First-principles data

According to r2SCAN+U+rVV10, Br₈Ge₃Mn (R3̄m, #166) has a hole mass (in the ab plane) of 2.4 m_e and a hole mass (along c) of 3.1 m_e.
According to r2SCAN meta-GGA, BaF₈TiTl₂ (P2/m, #10) has a hole mass (along b) of 1.2 m_e, a hole mass (at 5° from [101]) of 2.9 m_e and a hole mass (at 13° from [10−1]) of 13 m_e.
At the r2SCAN+rVV10 level, AuBiCl₆ (P1̄, #2) shows a hole mass (at 20° from the normal to the ab plane) of 4.6 m_e, a hole mass (at 26° from [110]) of 8.4 m_e and a hole mass (at 10° from a) of 16 m_e.
According to r2SCAN+rVV10, H2SO4 (C2/c) has a hole mass (at 6° from the normal to the bc plane) of 2.2 m_e, a hole mass (along b) of 7.2 m_e and a hole mass (at 6° from c) of 16 m_e.